{"formula": "intermetallic TaPt2Ni", "sg": "F222, orthorhombic", "xc": "DFT-r2SCAN", "unit cell volume [Å³]": 232.3, "number of formula units Z": 4, "volume per atom [Å³]": 14.52}